First-principles data

Al8SiO14 (Pmc21, orthorhombic) / DFT-r2SCAN (remark: signs depend on the cell's orientation) / ionic contribution to the clamped EO tensor element r51 -0.06 pm/V / ionic contribution to the clamped EO tensor element r23 0.00 pm/V / ionic contribution to the clamped EO tensor element r42 0.18 pm/V / ionic contribution to the clamped EO tensor element r13 0.02 pm/V
GaCu4Ca2Ge3 (P-4m2, tetragonal) / DFT-r2SCAN / unscreened intraband plasma energy 5.89 eV / lowest principal unscreened plasma frequency 5.43 eV / lowest bulk plasmon energy 14.17 eV / LSPR quality factor −ε′/ε″ (λ = 633 nm) 0.73 / opaque-surface solar absorptance α_sol 34 % / visible transmittance T_vis at a film thickness of 10 nm 40 %
monoclinic ZrO2, F–F complex (F_O–F_O) / DFT-r2SCAN / binding energy of the complex (> 0 is attractive) for F_O^+ + F_O^+ -> (F_O–F_O)^2+ -0.18 eV
perovskite UNaO3 / r2SCAN+U / effective electron mass in the c direction 2.9 m_e / m_e* along a 3.0 m_e / m_e*[010] 3.2 m_e
TaNaOCl4 (C2, monoclinic) / rVV10 (remark: doubtful) / lowest zone-center optical phonon frequency (negative if imaginary) 18.26 1/cm
ZrSe2 (P-3m1, trigonal) / HSE06+D3 / formation enthalpy -1.54 eV/atom
wurtzite-derived Mg2SbN3, Sb on the Mg site (Sb_Mg) / r2SCAN with HSE06 band edges (remark: further charges may be stable) / charge-state transition level (3+/2+) referenced to the VBM 1.42 eV / charge-state transition level (3+/2+) under the CBM 1.28 eV / charge-state transition level (2+/+) referenced to the VBM 1.63 eV / charge-state transition level (2+/+) under the CBM 1.07 eV / charge-state transition level (+/0) referenced to the VBM 2.66 eV / charge-state transition level (+/0) under the CBM 0.04 eV
AlIn4Sb2P3 (Cm, monoclinic) / r2SCAN+D3(BJ) / average volume per atom 27.6 A^3/atom
amorphous Si25As5Se70 / r2SCAN+rVV10 (remark: a learned potential made the glass) / ⟨Z*⟩ of As 1.65 e / ⟨Z*⟩ of Se -0.91 e / ⟨Z*⟩ of Si 2.23 e
Be4As2S (P-4m2) / DFT-HSE06 / calculated E_g (direct) 1.27 eV
Na4HClBr2 (P2/m) / SOGGA / m_e* 0.57 m_e
Bi12GeO20 (I23, cubic), Pb at the Bi position (Pb_Bi) / DD-RSH-CAM / charge-state transition level (+/-) referenced to the VBM 1.46 eV / charge-state transition level (+/-) under the CBM 2.81 eV
GaZnON (Pca21, orthorhombic), (010) face, ZnO-terminated, with GaN beneath, from the bulk band edges / DFT-HSE06 / surface electron affinity 3.56 eV
Li3Mg4Ni (P4/mmm), (001) surface / DFT-r2SCAN / surface energy per unit area 0.59 J/m²
WCa3O6 (R-3, rhombohedral), native O interstitial (O_i) / DFT-HSE06 (remark: further charges may be stable) / charge-state transition level (+/0) referenced to the VBM 1.52 eV / charge-state transition level (+/0) under the CBM 3.35 eV / charge-state transition level (0/2-) referenced to the VBM 3.20 eV / charge-state transition level (0/2-) under the CBM 1.67 eV
Ta2FeS6 (Cm, monoclinic), p-type carriers / r2SCAN+SOC (remark: The undoped crystal's own electrons and holes change the coefficient by 10 μV/K or more up to 10¹⁸ per cm³ at 900 K, and the second set's often at heavier doping and lower temperature too. Those values hang on the gap, and on giving electrons and holes the same relaxation time. r2SCAN usually makes a gap too narrow) / thermopower S with 1e+18 carriers/cm³ at 300 K 650 uV/K / thermopower S with 1e+19 carriers/cm³ at 300 K 452 uV/K / thermopower S with 1e+20 carriers/cm³ at 300 K 254 uV/K / thermopower S with 1e+21 carriers/cm³ at 300 K 75 uV/K
AgVZr2 (P4/mmm, tetragonal) / DFT-PBEsol / calculated E_g 0.00 eV
HfSc3Ag3Te8 (R-3m, rhombohedral) / r2SCAN+rVV10 / B/G ratio 2.73 / longitudinal sound velocity 3.38 km/s / S-wave velocity V_S 1.68 km/s / average acoustic velocity 1.88 km/s / Debye temperature (Θ_D) 185 K / minimum lattice thermal conductivity 0.41 W/mK
KTa0.25Nb0.75O3/NaTaO3 on KTa0.25Nb0.75O3(001) / a dielectric-dependent hybrid+SOC / valence band discontinuity ΔE_v (positive if higher in KTa0.25Nb0.75O3) 0.090 eV / calculated band gap of KTa0.25Nb0.75O3 3.019 eV / calculated band gap of NaTaO3 4.054 eV
Cu2SrGeS4 (P3221, trigonal) / DFT-r2SCAN / u_rms of S along c at 298 K 0.096 Å / rms displacement of S perpendicular to c at 298 K 0.097 Å
Zn2IrMg3 (P2/m, monoclinic) / DFT-r2SCAN / ρλ product along the least favorable axis 18.7 ×10⁻¹⁶ Ω m²
ordered ZnS0.25Se0.75 (Cm, monoclinic) / DFT-r2SCAN / static dielectric constant 9.3
Ir3VHf4 (I4/mmm, tetragonal) / DFT-r2SCAN / Im ε_inter at ħω = 3 eV 15 / Im ε_inter at ħω = 5 eV 12
ClI (P21/c, monoclinic) / r2SCAN+D3(BJ) / lowest zone-center optical phonon frequency (negative if imaginary) 19.23 1/cm